Computed values

| Formula | Space group | Case | Theory | Result | observed |
|---|---|---|---|---|---|
| tantalum hemicarbide | Pbcn, orthorhombic | - | r²SCAN | Fermi-level DOS including spin-orbit effects 0.23 per eV per atom; cohesive energy including spin-orbit coupling 8.21 eV atom⁻¹ | Ta2C (hexagonal): cohesive energy 8.58 eV per atom (atomization energy from thermochemical data at 298 K) |
| Y₃PdSn₃ intermetallic | C2/m, monoclinic | - | r²SCAN | elastic stiffness C46 0.6 GPa | - |
| NiAs-type chromium monotelluride | - | - | LDA | total magnetic moment per atom 1.76 μB per atom | saturation moment per atom 1.2 μB |
| copper cadmium gallium sulfide CuCdGaS₃ | Cm, monoclinic | valence-band holes | HSE06 + spin-orbit coupling | 900 K Seebeck coefficient when doped to 1e+18 carriers per cubic centimeter 680 μV K⁻¹; 900 K Seebeck coefficient when doped to 1e+19 carriers per cubic centimeter 483 μV K⁻¹; 900 K Seebeck coefficient when doped to 1e+20 carriers per cubic centimeter 286 μV K⁻¹; 900 K Seebeck coefficient when doped to 1e+21 carriers per cubic centimeter 106 μV K⁻¹ | - |
| scandium zirconium tantalum nitride Sc₃Zr₃TaN₈ | R3̄m, rhombohedral | - | r²SCAN | elastic stiffness C11 451 GPa; elastic stiffness C12 113 GPa; elastic stiffness C13 107 GPa; elastic stiffness C33 393 GPa; elastic stiffness C44 152 GPa; elastic stiffness C14 -3.2 GPa | - |
| strontium lead iodide SrPb₃I₈ | R3̄m, rhombohedral | - | r²SCAN+rVV10 | Pb 6s orbital occupancy per atom 2.0; band center ε_6s − E_VBM of occupied Pb states -6.81 eV; Pb 6p orbital occupancy per atom 1.6; I 5p orbital occupancy per atom 5.4; band center ε_5p − E_VBM of occupied I states -1.42 eV | - |
| wurtzite BeTe | P63mc | Ga on Be's site | r²SCAN with HSE06 band edges | transition level ε(+/0) measured from the VBM 1.94 eV; transition level ε(+/0) measured down from the CBM 0.98 eV; transition level ε(0/-) measured from the VBM 1.94 eV; transition level ε(0/-) measured down from the CBM 0.98 eV | - |
| Co2PtPd | Pmmm | - | PET-OMat-S (machine-learned potential) | frequency of the lowest Γ-point optical mode (negative values denote imaginary frequencies) 91.18 cm-1 | - |
| In₄Ga₄Sn intermetallic | I4/mmm, tetragonal | - | r²SCAN | ρ_calc 6.92 g/cc | - |
| Hf4C2SbAs | P-6m2 | - | r²SCAN | calculated E_g^SOC 0.00 eV | - |
| Mg2Pt3Al2 | R-3m | - | r²SCAN | Pt 5d orbital occupancy per atom 9.2; DOS-weighted average of E − E_F over occupied Pt 5d states -3.82 eV; Al 3p orbital occupancy per atom 2.4; DOS-weighted average of E − E_F over occupied Al 3p states -4.03 eV | - |
| calcium iridium platinum germanide CaIrPtGe₂ | P4/nmm, tetragonal | - | r²SCAN | shortest Ir–Ge bond length 2.47 angstrom; shortest Pt–Ge bond length 2.50 angstrom; shortest Ca–Pt bond length 3.22 angstrom | - |